First-principles data

TiPd6Sb [P4/mmm, No. 123] by r²SCAN → energy above the convex hull 46 meV per atom, cohesive energy (E_coh) 4.48 eV/atom, total DOS at the Fermi energy 0.48 per eV per atom, unenhanced Sommerfeld coefficient γ 8.96 mJ/(mol K²), density 10.83 g/cm³, formation energy with SOC -0.493 eV/atom
Mg54Ag17 [Immm, No. 71] by r²SCAN → energy above the convex hull 0.0 meV per atom, cohesive energy (E_coh) 2.12 eV/atom, total DOS at the Fermi energy 0.32 per eV per atom, unenhanced Sommerfeld coefficient γ 54.0 mJ/(mol K²), density 3.61 g/cm³
Y6SnSe5 [C2/m, No. 12] by r2SCAN+rVV10 → energy above the convex hull 4 meV per atom, cohesive energy (E_coh) 5.46 eV/atom, total DOS at the Fermi energy 0.39 per eV per atom, unenhanced Sommerfeld coefficient γ 10.9 mJ/(mol K²), density 5.86 g/cm³, formation energy with SOC -1.875 eV/atom
Fe6Ga2C [P4/mmm] by r²SCAN → energy above the convex hull 105 meV per atom, cohesive energy (E_coh) 4.59 eV/atom, total DOS at the Fermi energy 0.50 per eV per atom, unenhanced Sommerfeld coefficient γ 10.53 mJ/(mol K²), density 7.72 g/cm³
Tl3ScPu3S8 [R-3m, No. 166] by r2SCAN+rVV10 → energy above the convex hull 28 meV per atom, cohesive energy (E_coh) 4.72 eV/atom, total DOS at the Fermi energy 0.52 per eV per atom, unenhanced Sommerfeld coefficient γ 18.3 mJ/(mol K²), density 6.70 g/cm³, formation energy with SOC -1.553 eV/atom
CrMoSe4 [P-6m2] by r2SCAN+rVV10 → energy above the convex hull 79 meV per atom, cohesive energy (E_coh) 4.07 eV/atom, total DOS at the Fermi energy 0.11 per eV per atom, unenhanced Sommerfeld coefficient γ 1.50 mJ/(mol K²), density 6.23 g/cm³
Co2GeTa4Se12 [C2/m, No. 12] by r2SCAN+rVV10 → energy above the convex hull 44 meV per atom, cohesive energy (E_coh) 4.89 eV/atom, total DOS at the Fermi energy 0.13 per eV per atom, unenhanced Sommerfeld coefficient γ 5.7 mJ/(mol K²), density 7.44 g/cm³, formation energy with SOC -0.685 eV/atom
Ca2Zn5Ge3 [Ibam, No. 72] by r²SCAN → energy above the convex hull 9 meV per atom, cohesive energy (E_coh) 2.71 eV/atom, total DOS at the Fermi energy 0.16 per eV per atom, unenhanced Sommerfeld coefficient γ 3.7 mJ/(mol K²), density 5.57 g/cm³
Nb4GeC2P [P-6m2, No. 187] by r²SCAN → energy above the convex hull 6 meV per atom, cohesive energy (E_coh) 6.77 eV/atom, total DOS at the Fermi energy 0.35 per eV per atom, unenhanced Sommerfeld coefficient γ 6.64 mJ/(mol K²), density 7.40 g/cm³
MgZr3N [Pmmm, No. 47] by r²SCAN → energy above the convex hull 50 meV per atom, cohesive energy (E_coh) 5.50 eV/atom, total DOS at the Fermi energy 0.48 per eV per atom, unenhanced Sommerfeld coefficient γ 5.65 mJ/(mol K²), density 5.42 g/cm³
Y2AuAl3 [Cm, No. 8] by r²SCAN → energy above the convex hull 32 meV per atom, cohesive energy (E_coh) 4.44 eV/atom, total DOS at the Fermi energy 0.47 per eV per atom, unenhanced Sommerfeld coefficient γ 6.60 mJ/(mol K²), density 6.00 g/cm³, formation energy with SOC -0.716 eV/atom
YPdSn [P-62m, No. 189] by r²SCAN → energy above the convex hull 5 meV per atom, cohesive energy (E_coh) 4.81 eV/atom, total DOS at the Fermi energy 0.33 per eV per atom, unenhanced Sommerfeld coefficient γ 2.34 mJ/(mol K²), density 8.00 g/cm³, formation energy with SOC -0.981 eV/atom
ScCo8 [I4/mmm, No. 139] by r²SCAN → energy above the convex hull 86 meV per atom, cohesive energy (E_coh) 4.65 eV/atom, total DOS at the Fermi energy 0.50 per eV per atom, unenhanced Sommerfeld coefficient γ 10.53 mJ/(mol K²), density 8.11 g/cm³
Cu4Ag3 [I4/mmm, No. 139] by r²SCAN → energy above the convex hull 57 meV per atom, cohesive energy (E_coh) 3.40 eV/atom, total DOS at the Fermi energy 0.29 per eV per atom, unenhanced Sommerfeld coefficient γ 4.76 mJ/(mol K²), density 9.82 g/cm³
Sc5Zr5Bi6 [Amm2, No. 38] by r²SCAN → energy above the convex hull 35 meV per atom, cohesive energy (E_coh) 4.48 eV/atom, total DOS at the Fermi energy 0.54 per eV per atom, unenhanced Sommerfeld coefficient γ 20.5 mJ/(mol K²), density 8.29 g/cm³, formation energy with SOC -0.548 eV/atom
Sc3MgHf2 [P4/mmm, No. 123] by r²SCAN → energy above the convex hull 38 meV per atom, cohesive energy (E_coh) 4.40 eV/atom, total DOS at the Fermi energy 1.03 per eV per atom, unenhanced Sommerfeld coefficient γ 14.52 mJ/(mol K²), density 6.10 g/cm³, formation energy with SOC 0.017 eV/atom
Ca2IrSi3 [Fmmm, No. 69] by r²SCAN → energy above the convex hull 76 meV per atom, cohesive energy (E_coh) 4.89 eV/atom, total DOS at the Fermi energy 0.47 per eV per atom, unenhanced Sommerfeld coefficient γ 6.60 mJ/(mol K²), density 4.73 g/cm³, formation energy with SOC -0.669 eV/atom
Ba2Ga2Al3 [C2/m] by r²SCAN → energy above the convex hull 77 meV per atom, cohesive energy (E_coh) 3.28 eV/atom, total DOS at the Fermi energy 0.40 per eV per atom, unenhanced Sommerfeld coefficient γ 6.58 mJ/(mol K²), density 4.20 g/cm³
LaYPdGa [Amm2, No. 38] by r²SCAN → energy above the convex hull 66 meV per atom, cohesive energy (E_coh) 4.49 eV/atom, total DOS at the Fermi energy 0.67 per eV per atom, unenhanced Sommerfeld coefficient γ 6.36 mJ/(mol K²), density 6.67 g/cm³
Ta3V3Sb2 [R32, No. 155] by r²SCAN → energy above the convex hull 25 meV per atom, cohesive energy (E_coh) 5.57 eV/atom, total DOS at the Fermi energy 0.39 per eV per atom, unenhanced Sommerfeld coefficient γ 7.44 mJ/(mol K²), density 11.73 g/cm³, formation energy with SOC -0.197 eV/atom
Tl2MnSb2S6 [C2/m, No. 12] by r2SCAN+rVV10 → energy above the convex hull 78 meV per atom, cohesive energy (E_coh) 3.37 eV/atom, total DOS at the Fermi energy 0.40 per eV per atom, unenhanced Sommerfeld coefficient γ 10.4 mJ/(mol K²), density 5.53 g/cm³, formation energy with SOC -0.415 eV/atom
YAg8Ga4 [I4/mmm] by r²SCAN → energy above the convex hull 49 meV per atom, cohesive energy (E_coh) 3.10 eV/atom, total DOS at the Fermi energy 0.31 per eV per atom, unenhanced Sommerfeld coefficient γ 9.6 mJ/(mol K²), density 8.93 g/cm³
SrAuBi2 [Cmcm, No. 63] by r2SCAN+rVV10 → energy above the convex hull 92 meV per atom, cohesive energy (E_coh) 3.24 eV/atom, total DOS at the Fermi energy 0.31 per eV per atom, unenhanced Sommerfeld coefficient γ 2.88 mJ/(mol K²), density 9.66 g/cm³, formation energy with SOC -0.512 eV/atom
LaHfPd6 [P4/mmm, No. 123] by r²SCAN → energy above the convex hull 5 meV per atom, cohesive energy (E_coh) 5.21 eV/atom, total DOS at the Fermi energy 0.19 per eV per atom, unenhanced Sommerfeld coefficient γ 3.60 mJ/(mol K²), density 11.59 g/cm³, formation energy with SOC -0.843 eV/atom
Ta4VMo3 [Pmmm, No. 47] by r²SCAN → energy above the convex hull 29 meV per atom, cohesive energy (E_coh) 6.83 eV/atom, total DOS at the Fermi energy 0.78 per eV per atom, unenhanced Sommerfeld coefficient γ 14.72 mJ/(mol K²), density 13.32 g/cm³, formation energy with SOC -0.164 eV/atom
Li2MgRhO4 [P2/m, No. 10] by r²SCAN → energy above the convex hull 20 meV per atom, cohesive energy (E_coh) 4.62 eV/atom, total DOS at the Fermi energy 0.41 per eV per atom, unenhanced Sommerfeld coefficient γ 7.68 mJ/(mol K²), density 4.68 g/cm³
MgScZrS4 [Imma] by r²SCAN → energy above the convex hull 47 meV per atom, cohesive energy (E_coh) 5.21 eV/atom, total DOS at the Fermi energy 0.37 per eV per atom, unenhanced Sommerfeld coefficient γ 6.09 mJ/(mol K²), density 3.17 g/cm³
Sr3PtZn2 [Pnma] by r²SCAN → energy above the convex hull 7 meV per atom, cohesive energy (E_coh) 2.82 eV/atom, total DOS at the Fermi energy 0.67 per eV per atom, unenhanced Sommerfeld coefficient γ 9.42 mJ/(mol K²), density 5.33 g/cm³, formation energy with SOC -0.471 eV/atom
Rb2BrCl4 [P2_1/m, No. 11] by r2SCAN+rVV10 → energy above the convex hull 73 meV per atom, cohesive energy (E_coh) 2.55 eV/atom, total DOS at the Fermi energy 0.07 per eV per atom, unenhanced Sommerfeld coefficient γ 1.12 mJ/(mol K²), density 3.03 g/cm³
ZrSn3 [Cmcm, No. 63] by r²SCAN → energy above the convex hull 91 meV per atom, cohesive energy (E_coh) 4.10 eV/atom, total DOS at the Fermi energy 0.32 per eV per atom, unenhanced Sommerfeld coefficient γ 3.04 mJ/(mol K²), density 7.65 g/cm³, formation energy with SOC -0.235 eV/atom
CaPdGa2 [Cmcm, No. 63] by r²SCAN → energy above the convex hull 6 meV per atom, cohesive energy (E_coh) 3.67 eV/atom, total DOS at the Fermi energy 0.41 per eV per atom, unenhanced Sommerfeld coefficient γ 3.92 mJ/(mol K²), density 6.26 g/cm³
ZrRhPdGa [F-43m, No. 216] by r²SCAN → energy above the convex hull 80 meV per atom, cohesive energy (E_coh) 5.31 eV/atom, total DOS at the Fermi energy 0.66 per eV per atom, unenhanced Sommerfeld coefficient γ 6.24 mJ/(mol K²), density 9.58 g/cm³